DFT results

When Co on Cu's site in Cu2GaAlTe4 (I-4) (site 2c at 0 0.5 0.25, in the growth that favours it most) is calculated with r2SCAN+rVV10 with HSE06 band edges, the formation energy (E$_{F}$ = E$_{g}$/2) is 0.61 eV.

When O on Se's site in SiSe2 (P21/c) (site 4e at 0.16 0.03 0.2, in the growth that favours it most) is calculated with r2SCAN+rVV10 with HSE06 band edges, the formation energy (E$_{F}$ = E$_{g}$/2) is 0.71 eV.

When F vacancy in CaSn2F6 (P-1) (site 2i at 0.14 0.92 0.4, in the growth that favours it most) is calculated with r2SCAN+rVV10 with HSE06 band edges, the formation energy (E$_{F}$ = E$_{g}$/2) is 0.77 eV.

We ran r2SCAN+rVV10 with HSE06 band edges on Cu vacancy in CuGa3As2Te2 (P-4m2) (in the growth that favours it most) and found that its formation energy (E$_{F}$ = E$_{g}$/2) is -0.23 eV.

When Br at the Te position in PtSnTe (Pca2$_{1}$) (growth conditions giving the lowest defect formation energy) is calculated with r2SCAN with HSE06 band edges (remark: further charges may be stable), the formation energy (E$_{F}$ = E$_{g}$/2) is 0.72 eV.

When N at the S position in Hf$_{2}$TeS$_{6}$ (C2/m) (4i site at (0.17, 0, 0.58), under the growth conditions most favorable for the defect) is calculated with r2SCAN+rVV10 with HSE06 band edges (remark: further charges may be stable), the formation energy (E$_{F}$ = E$_{g}$/2) is 1.65 eV.

When a Ba vacancy defect in BaAg$_{2}$SnSe$_{4}$ (I222) (growth conditions giving the lowest defect formation energy) is calculated with r2SCAN+rVV10 with HSE06 band edges, the formation energy (E$_{F}$ = E$_{g}$/2) is -0.29 eV.

We ran r2SCAN with HSE06 band edges on interstitial H in CaGeO3 (P-1) (in the growth that favours it most) and found that its formation energy (E$_{F}$ = E$_{g}$/2) is 0.15 eV.

When interstitial H in K2AgAs3Se6 (P21/c) (in the growth that favours it most) is calculated with r2SCAN+rVV10 with HSE06 band edges, the formation energy (E$_{F}$ = E$_{g}$/2) is 1.28 eV.

We ran r2SCAN+rVV10 with HSE06 band edges on Te at the Bi position in Ba$_{2}$CaBi$_{2}$ (Cmc2$_{1}$) (under growth conditions most conducive to the defect, on the 4a site at (0, 0.18, 0.74)) and found that its formation energy (E$_{F}$ = E$_{g}$/2) is 0.61 eV.

We ran r2SCAN+rVV10 with HSE06 band edges on F at the Se position in Ag$_{2}$SnSe$_{3}$ (Imm2) (4d site at (0, 0.17, 0.25), at the chemical potential limit giving the lowest defect formation energy) and found that its formation energy (E$_{F}$ = E$_{g}$/2) is 1.13 eV.

We ran r2SCAN with HSE06 band edges on Pb at the In position in c-In$_{2}$O$_{3}$ (Wyckoff 24d, x = 0.28, y = 0, z = 0.25, optimal growth conditions for forming this defect) (remark: further charges may be stable) and found that its formation energy (E$_{F}$ = E$_{g}$/2) is -0.32 eV.

When O at the Bi position in BaMgBiF (P4/nmm) (growth conditions giving the lowest defect formation energy) is calculated with r2SCAN+rVV10 with HSE06 band edges, the formation energy (E$_{F}$ = E$_{g}$/2) is 1.85 eV.

When Ti at the Ta position in Ba$_{3}$CdTa$_{2}$O$_{9}$ (P$\bar{3}$m1) (growth conditions giving the lowest defect formation energy) is calculated with r2SCAN with HSE06 band edges, the formation energy (E$_{F}$ = E$_{g}$/2) is -0.46 eV.

When P at the Se position in BiCoSe (P2$_{1}$3) (growth conditions giving the lowest defect formation energy) is calculated with r2SCAN with HSE06 band edges, the formation energy (E$_{F}$ = E$_{g}$/2) is 1.34 eV.

We ran r2SCAN with HSE06 band edges on an O vacancy defect in Ag$_{2}$W$_{2}$O$_{7}$ (P$\bar{1}$) (2i, frac. coords. 0.17 0.51 0.7, atomic μ fixed by the host's decomposition phases) (remark: further charges may be stable) and found that its formation energy (E$_{F}$ = E$_{g}$/2) is 2.49 eV.